Computed values

Pt9In2Sn (space group P4/mmm) was studied in r²SCAN, where its states at the Fermi level equals 0.65 per eV per atom.

Within r²SCAN, monoclinic CaIrO6Zn2 (space group C2/c, monoclinic) is found to have a shear modulus of 42.4 GPa, a Young's modulus of 115 GPa, a Poisson ratio of 0.36, a density of 6.23 g/cm³, a hydrostatic bulk modulus of 135 GPa and a universal anisotropy index of 1.6.

Within r²SCAN and r²SCAN+rVV10, CrO3 (space group Ama2) (remark: signs depend on the cell's orientation) is found to have an electrons' part of the Pockels coefficient (r51) of -2.15 pm/V, an electrons' part of the Pockels coefficient (r13) of -1.38 pm/V, an electrons' part of the Pockels coefficient (r42) of -0.22 pm/V, an electrons' part of the Pockels coefficient (r33) of 0.12 pm/V and an electrons' part of the Pockels coefficient (r23) of -0.21 pm/V.

Si at infinite dilution in rutile-type IrO2 was studied in r²SCAN (remark: it replaces Ir; with a chemical potential of -0.65 eV for the replaced atom), where its heat of solution from its element equals -5.32 eV.

Within vdW-DF2, Sr substituting for Ca (8-fold site) in Ca4MgAg5 (space group P4/mmm) (1 in 16) is found to have a density of states within about 0.4 eV of the Fermi level of 0.578 states/eV per atom.

Ba2Sr3In5Sn (space group P-6m2) was studied in r²SCAN, where its colour CIELAB (L*) equals 80, its colour CIELAB (a*) equals -3, its colour CIELAB (b*) equals 7 and its colour CIELAB (C*) equals 7.

Within r²SCAN, AgMnOSe (space group P4/nmm) is found to have a unscreened plasma energy of free electrons of 1.90 eV, a least unscreened plasma energy over polarisations of 0.37 eV, a lowest plasmon of 1.85 eV, a width of clear window above plasmon of 0.46 eV, a sunlight absorbed by an opaque piece of 58 % and a daylight through a 10 nm film of 83 %.

trigonal B2CS2Si (space group P3m1, trigonal) was studied in r²SCAN, where its volume equals 13.2 Å³ per atom.

Within HSE06 with spin–orbit coupling, p-type conduction in monoclinic La11O24Y5 (space group C2, monoclinic) is found to have a Seebeck coefficient at 300 K (doping 1e+18 per cm³) of 565 μV/K, a Seebeck coefficient at 300 K (doping 1e+19 per cm³) of 368 μV/K, a Seebeck coefficient at 300 K (doping 1e+20 per cm³) of 189 μV/K and a Seebeck coefficient at 300 K (doping 1e+21 per cm³) of 68 μV/K.

Zr2Ta (space group Cm) was studied in r²SCAN, where its nearest neighbours (Ta–Ta) equals 2.77 Å and its nearest neighbours (Zr–Ta) equals 2.90 Å.

Mg2Cd2HgSeTe4 (space group Cm) (-3% biaxial strain in the (010) plane) was studied in HSE, where its volume equals 32.3 Å³ per atom.

tetragonal Ge2O7Pb2Zn (space group P-421m, tetragonal) (under 9 GPa) was studied in DFT-LDA, where its calculated smallest direct gap equals 2.132 eV.

Within r²SCAN, monoclinic Ba2RhZn (space group P21/m, monoclinic) is found to have a field gradient Vzz (Rh) of 4.80 ×10²¹ V/m², a field gradient's asymmetry (Rh) of 0.24, a field gradient Vzz (Zn) of -6.72 ×10²¹ V/m², a field gradient's asymmetry (Zn) of 0.99, a quadrupole coupling size (Zn) of 19.8 MHz and a highest NQR line (Zn) of 5.26 MHz.

Within vdW-DF, the rhombohedral BaLaNO(11-20) surface (space group R3m, rhombohedral) (thickness t = 5.7 Å) is found to have a calculated band gap of 0.92 eV.

tetragonal CoNiPt2 (space group P4/mmm, tetragonal) was studied in r²SCAN, where its magnetisation equals 0.82 T and its spin polarisation at Fermi level equals -68 %.

Within r²SCAN+rVV10, Ba4Se3S (space group R-3m) (at 300 K) is found to have a frequency below which heat is carried (50%) of 52 cm-1 and a frequency below which heat is carried (90%) of 92 cm-1.